First-principles data

HfFeSb in F-43m was studied in PBE, where its maximum local moment m_max equals 1.10 Bohr magnetons, its μ_0M equals 0.20 T, its absolute spin polarisation at the Fermi level equals 98 % and its E(lowest non-FM order) − E(FM) equals 34 meV per magnetic atom.
Ge in Si(001) at +1.2% strain under Sb at Δμ = −0.6 eV was studied in VASP (PBE), where its excess surface free energy per unit area equals 0.905 J/m^2, its distance to the nearest phase boundary equals 0.30 eV and its energy change on segregation equals -0.101 eV.
Within r2SCAN+rVV10, tetragonal intermetallic CuAg5Al2 in P4/mmm is found to have a degree of current spin polarization (negative when minority-spin dominated) of 0.0 %, an rms group velocity of electrons at the Fermi energy of 11.12 10⁵ m/s, a min. plasma freq. over all directions of 6.92 eV, a resistivity × mean free path (ρλ) of 11.9 10⁻¹⁶ Ω m², a resistivity–mean free path product along the most favorable axis of 11.4 10⁻¹⁶ Ω m² and a ρλ along the worst axis of 13.0 10⁻¹⁶ Ω m².
orthorhombic intermetallic NbRh in Pmma was studied in r²SCAN, where its calculated density equals 10.34 g/cm3, its signed distance to the hull of all other phases (positive above) equals 25 meV atom⁻¹, its cohesive energy equals 6.36 eV per atom and its D(E_F) equals 0.93 per eV per atom.
rhombohedral beryllium lead arsenide (BePbAs2) in R3m was studied in LDA (remark: doubtful), where its C44 equals 25.59 GPa.
Within GW (G₀W₀@LDA), fluorite-type SrCl2 is found to have a theoretical lowest direct band-gap energy E_dir of 8.107 eV. As measured, it has a band gap of 7.5 eV.
tetragonal yttrium rhodium germanide (YRh2Ge2) in I4/mmm was studied in r²SCAN, where its net magnetic moment μ equals 0.0 μB per atom.
Within CHGNet 0.3.0 (machine-learned potential), HfNbTi2O8 in Cmmm is found to have a cell volume per atom of 12 Å³/atom.
Within PBEsol, monoclinic Sc3B5As8 in Pm is found to have a cell volume per atom of 16 Å³/atom.
Within RPBE, trigonal ordered In0.5Sc0.5N in P3m1 is found to have a cell volume per atom of 16 Å³/atom.
rhombohedral thulium magnesium sulfide (Tm2Mg3S5) in R-3m was studied in PBE, where its bulk elastic modulus equals 82 GPa.
Gd2Ni2Pb in P4/mbm was studied in r²SCAN, where its modulus of rigidity (G) equals 34 GPa and its Young's modulus equals 89 GPa.